Simulation summary

According to SevenNet-l3i5 (machine-learned potential), rhombohedral Rb₂K₂CdBi₂ in R-3m (biaxially strained by -1% in the (10-10) plane) has a strain energy E_s of 0.553 meV atom⁻¹ and a half-trace of the in-plane stress tensor (compression negative) of -0.175 GPa.